orthorhombic Cr5B6(131) surface (space group Cmmm, orthorhombic) / PET-MAD, on structures that it relaxed and DFT didn't (remark: on (131), next to B and Cr) / energy of H2O's fragments side by side by a learned potential, which relaxed the structures -0.82 eV